r-TiAl2 (116) / DFT (r2SCAN) / work function 4.49 eV
AuPN2 (310) (#122) / DFT (r2SCAN) / work function 5.35 eV
Mg4Rh3Cu (I4/mmm), (101) surface, ending in Cu over Mg / DFT (r2SCAN) / work function 4.13 eV
YPdSi (001) (#59), outermost layer Pd, subsurface Si and Y / DFT (r2SCAN) / work function 4.19 eV
Y3Co2Ge4 (001) (#12), outermost layer Ge, subsurface Y / DFT (r2SCAN) / work function 4.20 eV
ScNiPtCu (010) (#47), outermost layer ScPt, subsurface NiCu / DFT (r2SCAN) / work function 3.98 eV
CaNiIn2 (Cmcm), (001) surface, 11.3 Å film / r2SCAN+rVV10 / work function 4.21 eV
Ho2Zn17 (0001) (#166), outermost layer Ho2Zn6, subsurface Zn / DFT (r2SCAN) / work function 4.34 eV
Ta3Pt4 (110) (#139), 11.9 Å film / optPBE-vdW / work function 4.98 eV
Nb3Ir4Zn (P4/mmm), (110) surface, 4.0 Å film / DFT-PBEsol / work function 4.45 eV
Ti2Sn3 (100) (#64), outermost layer TiSn, subsurface TiSn2 / DFT (r2SCAN) / work function 3.99 eV
YMgCo2Ni2 (Imm2), (110) surface / DFT (r2SCAN) / work function 3.98 eV
Ta6Mo5Mn (001) (#71), outermost layer Ta2Mo2, subsurface Ta2MoMn / DFT (r2SCAN) / work function 4.70 eV
Nb2CP MAX phase (10-10) / DFT (r2SCAN) / work function 4.34 eV
Zr5C4O (10-11) (#166), outermost layer half a layer of C, subsurface Zr and O / DFT (r2SCAN) / work function 3.52 eV
U4Tc7Si6 (Im-3m), (111) surface, ending in 3 Si over U4Tc6 / DFT (r2SCAN) / work function 3.98 eV
Ru5RhPt2 (11-20) (#156), 6.8 Å film / r2SCAN+SOC / work function 4.64 eV
TiTe3 (P21/m), (10-1) surface / r2SCAN+rVV10 / work function 4.59 eV
Mn6Ge2B (10-10) (#189), outermost layer Mn, subsurface Ge / DFT (r2SCAN) / work function 4.20 eV
CaLaPdZn (Amm2), (100) surface, ending in CaPd over LaZn / DFT (r2SCAN) / work function 2.99 eV
La3Pd2ZnIn3 (0001) (#189), outermost layer Pd2In3, subsurface La3Zn / DFT (r2SCAN) / work function 4.22 eV
MnSn (P4/nmm), (110) surface / DFT (r2SCAN) / work function 4.21 eV
Magnéli phase W10O29 (10-1), outermost layer O, subsurface O, O, O, WO, O, O, WO, O, W, O, WO, WO and O / DFT (r2SCAN) / work function 5.71 eV
RaAu (102) (#62) / DFT (r2SCAN) / work function 2.42 eV